Calculated properties

Q: What does r2SCAN give for Ca3Ag2In9 (space group Immm)?
A: The abs. cross section per particle volume (small sphere in water, 400–700 nm) is 11 μm²/μm³ and the abs. cross section per particle volume (small sphere in water, 700–1350 nm) is 3.4 μm²/μm³.

Q: What does r2SCAN+rVV10 give for amorphous Sn45In42Zn13 oxide (remark: a learned potential made the glass)?
A: The average Born effective charge of In is 3.35 e, the average Born effective charge of O is -2.12 e, the average Born effective charge of Sn is 4.03 e and the average Born effective charge of Zn is 2.23 e.

Q: What does PBEsol+SOC give for Mg2Pt9Ru (space group P4/mmm)?
A: The near-Fermi-level density of states (DOS, window half-width ≈ 0.4 eV) is 0.950 states/eV per atom.

Q: What does r2SCAN+U give for monoclinic RuFeNa2O6 (space group P21/c, #14)?
A: The average volume of sodium atoms by Bader partitioning is 7.6 Å³, the average volume of iron atoms by Bader partitioning is 7.4 Å³, the average volume of ruthenium atoms by Bader partitioning is 8.8 Å³ and the average volume of oxygen atoms by Bader partitioning is 12.6 Å³.

Q: What does r2SCAN give for hexagonal VNbCAs (space group P63mc, #186)?
A: The number of 4d electrons per niobium atom in filled states is 4.2, the number of 3d electrons per vanadium atom in filled states is 3.9, the centroid of the occupied V 3d PDOS (E_F = 0) is -2.90 eV, the number of 2p electrons per carbon atom in filled states is 3.3, the centroid of the occupied C 2p PDOS (E_F = 0) is -4.61 eV and the number of 4s electrons per arsenic atom in filled states is 1.6.

Task: estimate the optB86b-vdW result for monoclinic Nb3Se5Cl7 (space group P21/m, #11).
Answer: E_f -1.13 eV per atom

Task: estimate the r2SCAN result for orthorhombic Pd3Hf2Sc (space group Imma, #74).
Answer: closest Hf–Pd contact distance 2.73 Å and closest Sc–Pd contact distance 2.96 Å

Q: What does HSE06 with spin–orbit coupling give for electrons in the conduction band of trigonal ScBiTeO6 (space group P-31c, #163)?
A: The thermopower S with 1e+18 carriers/cm³ at 900 K is -661 uV/K, the thermopower S with 1e+19 carriers/cm³ at 900 K is -464 uV/K, the thermopower S with 1e+20 carriers/cm³ at 900 K is -278 uV/K and the thermopower S with 1e+21 carriers/cm³ at 900 K is -123 uV/K.

Task: estimate the Boltzmann equation in r2SCAN result for monoclinic Cs2Sb4O11 (space group C2/m, #12).
Answer: r2SCAN BTE coherent share of κ_lat at room temperature 11.29 %, ratio of the largest to the smallest principal lattice thermal conductivity at room temperature calculated with r2SCAN 1.3, lattice thermal conductivity along the least conductive direction at room temperature (r2SCAN) 2.24 W m-1 K-1, average frequency-normalised phonon broadening at room temperature at the r2SCAN level 1.3 % and average κ_L at room temperature (BTE, r2SCAN) 2.52 W m-1 K-1

Q: What does r2SCAN give for MgNi3P2 (space group C2/m)?
A: The Im ε_inter at ħω = 0.5 eV is 48, the Im ε_inter at ħω = 0.75 eV is 35, the Im ε_inter at ħω = 1 eV is 33, the Im ε_inter at ħω = 1.25 eV is 27, the Im ε_inter at ħω = 1.5 eV is 27 and the Im ε_inter at ħω = 2 eV is 17.

Task: estimate the r2SCAN with HSE06 band edges result for O(F) in orthorhombic Ba2BN2F (space group Pnma, #62) (remark: further charges may be stable).
Answer: ε(-/0) − E_v 0.60 eV and E_c − ε(-/0) 3.09 eV

Q: What does LDA give for 3R graphite (C)?
A: The lowest optical phonon frequency at Γ (imaginary shown as negative) is 880.8 cm^-1.

Task: estimate the r2SCAN with spin–orbit coupling result for TaV3Mn4 (space group Pmmm).
Answer: orbital magnetic moment of tantalum with spins along the a axis -0.043 μB and μ_orb of Ta (spins ∥ c) -0.048 μB

Q: What does r2SCAN give for tetragonal CuRuY2 (space group P4/mmm, #123)?
A: The plasma energy is 4.97 eV, the square root of the mean-square Fermi velocity is 5.24 ×10⁵ m/s, the ρλ is 11.5 ×10⁻¹⁶ Ω m², the lowest plasma frequency ω_p is 4.57 eV, the largest principal plasma frequency is 5.67 eV and the figure of merit ρλ along the optimal transport axis is 10.0 ×10⁻¹⁶ Ω m².

Q: What does PBEsol give for Fe2Co2Pd5Au3 (space group Cm)?
A: The average of the 12 shortest interatomic distances from the Pd site is 2.719 Å.

Task: estimate the r2SCAN result for monoclinic ZrHfSrBaO6 (space group P21, #4).
Answer: lattice vibrational free energy at 50 K 53 meV/atom, lattice vibrational free energy at 100 K 51 meV/atom, lattice vibrational free energy at 200 K 38 meV/atom, lattice vibrational free energy at 298 K 16 meV/atom, lattice vibrational free energy at 600 K -89 meV/atom and lattice vibrational free energy at 1000 K -285 meV/atom

Q: What does r2SCAN+U and HSE06 give for O3-VNaS2?
A: The electronic part of the relative permittivity (ε_el) is 6.22, the ionic part of the relative permittivity is 6.02, the index of refraction (n) is 2.49, the birefringence Δn is 0.598, the R (below E_g) is 0.183 and the electronic polarizability volume is 11.1 Å³ per formula unit.

Q: What does r2SCAN give for cubic Co4IrNb (space group F-43m, #216) (remark: without LO-TO splitting)?
A: The highest Γ-point phonon frequency is 349 cm^-1.

Task: estimate the r2SCAN+rVV10 result for monoclinic Li2B2O8H4 (space group P21/c, #14).
Answer: in-plane electron effective mass 1.2 m0, density-of-states mass of conduction electrons 1.5 m0, effective DOS N_c (T = 300 K) 4.5e+19 per cm³, CB1–CB2 separation 0.69 eV, valence-band hole effective mass 4.9 m0 and in-plane effective mass of holes 3.3 m0

Task: estimate the r2SCAN result for monoclinic SnZnF4 (space group C2/c, #15).
Answer: E_f -2.44 eV per atom

Q: What does r2SCAN give for monoclinic SnAl6O11 (space group C2/m, #12)?
A: The V/N is 10.1 Å³ per atom.

Task: estimate the perturbation theory (r2SCAN) result for trigonal Zn2CaP2 (space group P-3m1, #164) (temperature: 600, bands: hse06, carriers: holes, doping: 19).
Answer: AMSET input high-frequency relative permittivity 9.6

Task: estimate the HSE06 result for monoclinic SnTh3N3 (space group C2/m, #12).
Answer: theoretical energy band gap 0.00 eV

Q: What does r2SCAN give for monoclinic Pd2IrCa8 (space group C2/m, #12)?
A: The D(E_F) is 0.55 per eV per atom.